[DFT (r2SCAN)] YGe2 (I41/amd), -2% biaxial strain in the (001) plane: average volume per atom = 21.1 Å^3/atom
[r2SCAN+rVV10] MgO (100) [Fm-3m]/MgAl2O4 (100) [Fd-3m] junction: W_sep = 0.350 J m-2, minimum interfacial distance = 1.86 angstrom, potential step due to the interface dipole = -0.936 eV
[vdW-DF-cx] BiSb3STe5 (Pm), +2.4% uniaxial strain along [001], other dimensions held: calculated E_gap = 0.27 eV
[DFT (r2SCAN)] Ag5ZnGa4 (No. 12): bare Drude plasma energy = 6.56 eV, lowest principal unscreened plasma frequency = 5.97 eV, energy of the lowest-lying plasmon = 10.41 eV, −ε1/ε2 at 633 nm = 0.79, solar absorptance of an opaque sample = 23 %, daylight transmittance of a 10 nm film = 16 %
[DFT (r2SCAN)] Tl2PdCr2S6 (No. 12): average volume per atom = 21.9 Å^3/atom
[r2SCAN+rVV10] NiV2Se5 (No. 63): worst-axis ρ0λ = 349 ×10⁻¹⁶ Ω m²
[r2SCAN+rVV10 with dielectric-dependent hybrid r2SCAN band edges] InSb (100) [F-43m]/AgInTe2 (001) [I-42d], lattice match 2 (remark: not checked against measurements): hole barrier from InSb into AgInTe2 = 0.22 eV, electron barrier from AgInTe2 into InSb = -0.64 eV
[DFT (r2SCAN)] Nd3UO6Cl3 (No. 176), absolute temperature 300 K: intragrain lattice thermal conductivity along a for a grain size of 100 nm = 0.88 W/m·K, lattice contribution to the thermal conductivity along b within one grain of size 100 nm = 0.88 W/m·K, intragrain lattice thermal conductivity along c for a grain size of 100 nm = 2.1 W/m·K
[r2SCAN+rVV10] Cs2CaThTe4 (No. 10), absolute temperature 300 K: phonon thermal conductivity = 1.5 W/m·K, lattice thermal conductivity without isotope scattering = 1.5 W/m·K, lattice thermal conductivity of a polycrystal with 100 nm grains = 1.1 W/m·K, phonon thermal diffusivity = 1.5 mm²/s, constant-volume volumetric heat capacity ρc_v = 0.99 MJ/(m³ K), heat-capacity-weighted mean anharmonic linewidth relative to frequency (%) = 1.9
[DFT (r2SCAN)] Hf2TiN (No. 65): D(E) averaged from about 0.4 eV below to about 0.4 eV above EF = 0.586 states/eV per atom
[r2SCAN+rVV10] CaCo (No. 166): bare Drude plasma energy = 2.85 eV, lowest principal unscreened plasma frequency = 0.48 eV, energy of the lowest-lying plasmon = 10.31 eV, solar absorptance of an opaque sample = 45 %, daylight transmittance of a 10 nm film = 35 %, width of the photon-energy range with hyperbolic dispersion = 0.23 eV
[r2SCAN with HSE06 band edges] Mg3P2 (Ia-3), Li on Mg's site, in the growth that favours it most (remark: further charges may be stable): defect formation energy ΔHD,q (q = +3, EF = EV) = 1.40 eV, defect formation energy ΔHD,q (q = +1, EF = EV) = 1.81 eV, defect formation energy ΔHD,q (q = 0, EF = EV) = 1.57 eV, defect formation energy ΔHD,q (q = -1, EF = EV) = 1.89 eV